r²SCAN+SOC run on TlGeRuO6 in P312 finished: orbital contribution to the O magnetic moment with spins oriented along [1 0 −0.05] = 0.002 μB
r²SCAN+SOC run on Co-Ni-Pd compound CoNi3Pd4 in C2/m finished: μ_orb of Co (spins ∥ b) = 0.083 μB